First-principles data

KLiMn2Si4O12 (space group C2/m); r2SCAN+U; isochoric heat capacity CV at T = 50 K 42 J/(mol K); isochoric heat capacity CV at T = 100 K 122 J/(mol K); isochoric heat capacity CV at T = 200 K 252 J/(mol K); isochoric heat capacity CV at T = 298 K 330 J/(mol K); isochoric heat capacity CV at T = 600 K 436 J/(mol K); isochoric heat capacity CV at T = 1000 K 474 J/(mol K)
CaTa₂O₃(PO₄)₂ (space group C2/c, monoclinic); r2SCAN; isochoric heat capacity CV at T = 50 K 40 J/(mol K); isochoric heat capacity CV at T = 100 K 112 J/(mol K); isochoric heat capacity CV at T = 200 K 213 J/(mol K); isochoric heat capacity CV at T = 298 K 272 J/(mol K); isochoric heat capacity CV at T = 600 K 350 J/(mol K); isochoric heat capacity CV at T = 1000 K 379 J/(mol K)
Ga4AsP3 (space group P-43m); r2SCAN; isochoric heat capacity CV at T = 50 K 40.0 J/(mol K); isochoric heat capacity CV at T = 100 K 94.4 J/(mol K); isochoric heat capacity CV at T = 200 K 155.2 J/(mol K); isochoric heat capacity CV at T = 298 K 176.8 J/(mol K); isochoric heat capacity CV at T = 600 K 193.6 J/(mol K); isochoric heat capacity CV at T = 1000 K 197.6 J/(mol K)
SrHg₂F₈ (space group I422, tetragonal); r2SCAN; isochoric heat capacity CV at T = 50 K 79 J/(mol K); isochoric heat capacity CV at T = 100 K 150 J/(mol K); isochoric heat capacity CV at T = 200 K 218 J/(mol K); isochoric heat capacity CV at T = 298 K 244 J/(mol K); isochoric heat capacity CV at T = 600 K 266 J/(mol K); isochoric heat capacity CV at T = 1000 K 272 J/(mol K)
LaGeS₃ (space group P2₁/c, monoclinic); r2SCAN; isochoric heat capacity CV at T = 50 K 35.0 J/(mol K); isochoric heat capacity CV at T = 100 K 71.0 J/(mol K); isochoric heat capacity CV at T = 200 K 103.0 J/(mol K); isochoric heat capacity CV at T = 298 K 113.5 J/(mol K); isochoric heat capacity CV at T = 600 K 121.5 J/(mol K); isochoric heat capacity CV at T = 1000 K 123.5 J/(mol K)
SrSnS₃ (space group Pnma, orthorhombic); r2SCAN; isochoric heat capacity CV at T = 50 K 33.0 J/(mol K); isochoric heat capacity CV at T = 100 K 73.0 J/(mol K); isochoric heat capacity CV at T = 200 K 106.0 J/(mol K); isochoric heat capacity CV at T = 298 K 115.5 J/(mol K); isochoric heat capacity CV at T = 600 K 122.5 J/(mol K); isochoric heat capacity CV at T = 1000 K 124.0 J/(mol K)
NaBaZrF7 (space group Pnma); r2SCAN; isochoric heat capacity CV at T = 50 K 48 J/(mol K); isochoric heat capacity CV at T = 100 K 114 J/(mol K); isochoric heat capacity CV at T = 200 K 187 J/(mol K); isochoric heat capacity CV at T = 298 K 216 J/(mol K); isochoric heat capacity CV at T = 600 K 240 J/(mol K); isochoric heat capacity CV at T = 1000 K 246 J/(mol K)
La2AgCuO2Te2 (space group P-4m2); r2SCAN; isochoric heat capacity CV at T = 50 K 84.0 J/(mol K); isochoric heat capacity CV at T = 100 K 134.4 J/(mol K); isochoric heat capacity CV at T = 200 K 172.8 J/(mol K); isochoric heat capacity CV at T = 298 K 185.6 J/(mol K); isochoric heat capacity CV at T = 600 K 196.0 J/(mol K); isochoric heat capacity CV at T = 1000 K 198.4 J/(mol K)
Sr₂Fe₃O₃Se₂ (space group Pbam, orthorhombic); r2SCAN; isochoric heat capacity CV at T = 50 K 62 J/(mol K); isochoric heat capacity CV at T = 100 K 139 J/(mol K); isochoric heat capacity CV at T = 200 K 203 J/(mol K); isochoric heat capacity CV at T = 298 K 225 J/(mol K); isochoric heat capacity CV at T = 600 K 243 J/(mol K); isochoric heat capacity CV at T = 1000 K 247 J/(mol K)
Ba₂MnHfSe₅ (space group Cmc2₁, orthorhombic); r2SCAN+rVV10; isochoric heat capacity CV at T = 50 K 99.0 J/(mol K); isochoric heat capacity CV at T = 100 K 170.1 J/(mol K); isochoric heat capacity CV at T = 200 K 207.9 J/(mol K); isochoric heat capacity CV at T = 298 K 216.9 J/(mol K); isochoric heat capacity CV at T = 600 K 222.3 J/(mol K); isochoric heat capacity CV at T = 1000 K 224.1 J/(mol K)
lanthanum fluorosulfide (LaSF) (space group P6₃/mmc, hexagonal); r2SCAN; isochoric heat capacity CV at T = 50 K 17.7 J/(mol K); isochoric heat capacity CV at T = 100 K 41.1 J/(mol K); isochoric heat capacity CV at T = 200 K 61.8 J/(mol K); isochoric heat capacity CV at T = 298 K 68.4 J/(mol K); isochoric heat capacity CV at T = 600 K 73.2 J/(mol K); isochoric heat capacity CV at T = 1000 K 74.1 J/(mol K)
BaSc₂F₈ (space group C2/m, monoclinic); r2SCAN; isochoric heat capacity CV at T = 50 K 34 J/(mol K); isochoric heat capacity CV at T = 100 K 104 J/(mol K); isochoric heat capacity CV at T = 200 K 196 J/(mol K); isochoric heat capacity CV at T = 298 K 233 J/(mol K); isochoric heat capacity CV at T = 600 K 263 J/(mol K); isochoric heat capacity CV at T = 1000 K 271 J/(mol K)
DySCl (space group P21/c); r2SCAN; isochoric heat capacity CV at T = 50 K 22.5 J/(mol K); isochoric heat capacity CV at T = 100 K 46.2 J/(mol K); isochoric heat capacity CV at T = 200 K 64.5 J/(mol K); isochoric heat capacity CV at T = 298 K 69.9 J/(mol K); isochoric heat capacity CV at T = 600 K 73.5 J/(mol K); isochoric heat capacity CV at T = 1000 K 74.4 J/(mol K)
W3MoTe6Se2 (space group P-6m2); r2SCAN+rVV10; isochoric heat capacity CV at T = 50 K 91 J/(mol K); isochoric heat capacity CV at T = 100 K 196 J/(mol K); isochoric heat capacity CV at T = 200 K 265 J/(mol K); isochoric heat capacity CV at T = 298 K 283 J/(mol K); isochoric heat capacity CV at T = 600 K 295 J/(mol K); isochoric heat capacity CV at T = 1000 K 298 J/(mol K)
Bi₄Ir₆O₁₉ (space group I23, cubic); r2SCAN; isochoric heat capacity CV at T = 50 K 133 J/(mol K); isochoric heat capacity CV at T = 100 K 258 J/(mol K); isochoric heat capacity CV at T = 200 K 455 J/(mol K); isochoric heat capacity CV at T = 298 K 563 J/(mol K); isochoric heat capacity CV at T = 600 K 673 J/(mol K); isochoric heat capacity CV at T = 1000 K 705 J/(mol K)
As₂Se₂S (space group C2/m, monoclinic); r2SCAN+rVV10; isochoric heat capacity CV at T = 50 K 46.0 J/(mol K); isochoric heat capacity CV at T = 100 K 85.0 J/(mol K); isochoric heat capacity CV at T = 200 K 111.5 J/(mol K); isochoric heat capacity CV at T = 298 K 118.5 J/(mol K); isochoric heat capacity CV at T = 600 K 123.0 J/(mol K); isochoric heat capacity CV at T = 1000 K 124.0 J/(mol K)
GdWO4Cl (space group C2/m); r2SCAN; isochoric heat capacity CV at T = 50 K 38.5 J/(mol K); isochoric heat capacity CV at T = 100 K 80.5 J/(mol K); isochoric heat capacity CV at T = 200 K 120.4 J/(mol K); isochoric heat capacity CV at T = 298 K 138.6 J/(mol K); isochoric heat capacity CV at T = 600 K 161.0 J/(mol K); isochoric heat capacity CV at T = 1000 K 169.4 J/(mol K)
Tl₂TiCl₆ (space group Fm3̄m, cubic); r2SCAN+rVV10; isochoric heat capacity CV at T = 50 K 103.5 J/(mol K); isochoric heat capacity CV at T = 100 K 156.6 J/(mol K); isochoric heat capacity CV at T = 200 K 198.9 J/(mol K); isochoric heat capacity CV at T = 298 K 211.5 J/(mol K); isochoric heat capacity CV at T = 600 K 221.4 J/(mol K); isochoric heat capacity CV at T = 1000 K 223.2 J/(mol K)
Sr₆N₂Te₃ (space group I4/mmm, tetragonal); r2SCAN+rVV10; isochoric heat capacity CV at T = 50 K 120 J/(mol K); isochoric heat capacity CV at T = 100 K 194 J/(mol K); isochoric heat capacity CV at T = 200 K 242 J/(mol K); isochoric heat capacity CV at T = 298 K 257 J/(mol K); isochoric heat capacity CV at T = 600 K 270 J/(mol K); isochoric heat capacity CV at T = 1000 K 273 J/(mol K)
BaMo₂(P₂O₇)₂ (space group C2/c, monoclinic); r2SCAN+U; isochoric heat capacity CV at T = 50 K 61 J/(mol K); isochoric heat capacity CV at T = 100 K 145 J/(mol K); isochoric heat capacity CV at T = 200 K 265 J/(mol K); isochoric heat capacity CV at T = 298 K 340 J/(mol K); isochoric heat capacity CV at T = 600 K 449 J/(mol K); isochoric heat capacity CV at T = 1000 K 494 J/(mol K)
beta-silicon nitride (Si3N4); r2SCAN; isochoric heat capacity CV at T = 50 K 2.8 J/(mol K); isochoric heat capacity CV at T = 100 K 16.8 J/(mol K); isochoric heat capacity CV at T = 200 K 57.4 J/(mol K); isochoric heat capacity CV at T = 298 K 91.0 J/(mol K); isochoric heat capacity CV at T = 600 K 142.1 J/(mol K); isochoric heat capacity CV at T = 1000 K 161.7 J/(mol K) [experiment: heat capacity = 98 J/(mol K) (ceramic, hot-pressed, >95% Si3N4)]
LiAg₃O₂ (space group Ibam, orthorhombic); r2SCAN; isochoric heat capacity CV at T = 50 K 45.6 J/(mol K); isochoric heat capacity CV at T = 100 K 74.4 J/(mol K); isochoric heat capacity CV at T = 200 K 112.2 J/(mol K); isochoric heat capacity CV at T = 298 K 129.6 J/(mol K); isochoric heat capacity CV at T = 600 K 144.0 J/(mol K); isochoric heat capacity CV at T = 1000 K 147.6 J/(mol K)
K(H₃PO₄)(H₂PO₄) (space group P2₁/c, monoclinic); r2SCAN; isochoric heat capacity CV at T = 50 K 56 J/(mol K); isochoric heat capacity CV at T = 100 K 99 J/(mol K); isochoric heat capacity CV at T = 200 K 155 J/(mol K); isochoric heat capacity CV at T = 298 K 202 J/(mol K); isochoric heat capacity CV at T = 600 K 291 J/(mol K); isochoric heat capacity CV at T = 1000 K 342 J/(mol K)
LaV₃O₉ (space group P2₁/m, monoclinic); r2SCAN; isochoric heat capacity CV at T = 50 K 43 J/(mol K); isochoric heat capacity CV at T = 100 K 107 J/(mol K); isochoric heat capacity CV at T = 200 K 190 J/(mol K); isochoric heat capacity CV at T = 298 K 235 J/(mol K); isochoric heat capacity CV at T = 600 K 292 J/(mol K); isochoric heat capacity CV at T = 1000 K 312 J/(mol K)